DFT results

Task: estimate the SevenNet-l3i5 (machine-learned potential) result for NaRhF₆ in R3̄, No. 148.
Answer: volume of the conventional unit cell (hexagonal axes) 373.3 Å³ and number of formula units Z 3

Q: What does PET-OMAD-S (machine-learned potential) give for L12 ScIr₃?
A: The volume of the conventional unit cell is 59.10 Å³, the number of formula units Z is 1 and the volume per atom is 14.78 Å³.

Q: What does DFT (r2SCAN) give for HfTi₂N₄ in Cmcm, No. 63?
A: The unit cell volume (28 atoms) is 287.6 Å³.

Q: What does PBE+D3(BJ) give for Li₂TaNbP₂Cl₂ in P6̄m2, No. 187?
A: The volume of the conventional unit cell (24 atoms) is 392.0 Å³ and the volume per atom is 16.33 Å³.

Q: What does r2SCAN+rVV10 give for TiSn3O8 in P2/c?
A: The unit cell volume (24 atoms) is 272.4 Å³.

Q: What does r2SCAN+rVV10 give for Sr₂CaAs₂ in Ibam, No. 72?
A: The volume of the conventional unit cell is 635.6 Å³ and the number of atoms in the cell is 20.

Q: What does mBEEF give for Ga₂InNSb₂ in Imm2, No. 44?
A: The unit cell volume is 281.7 Å³ and the number of atoms in the cell is 12.

Task: estimate the DFT (r2SCAN) result for ScPO₄ (scandium phosphate) in I4̄, No. 82.
Answer: unit cell volume 259.9 Å³ and number of atoms in the cell 12

Q: What does DFT (r2SCAN) give for Na₂ScInS₄ in R3̄m, No. 166?
A: The cell volume (hexagonal axes) is 492.7 Å³ and the number of formula units Z is 3.

Task: estimate the PET-OMAD-S (machine-learned potential) result for MgW₄Ir₅ in P4/mmm, No. 123.
Answer: cell volume V 147.9 Å³ and number of formula units Z 1

Task: estimate the hybrid DFT (HSE06) result for Cu₃AgZn₂Si₂Se₈ in C2, No. 5.
Answer: unit-cell volume (32 atoms) 710.3 Å³

Task: estimate the SevenNet-0 (machine-learned potential) result for Cd2ZnO3 in Cc.
Answer: unit cell volume 368.4 Å³ and number of formula units Z 4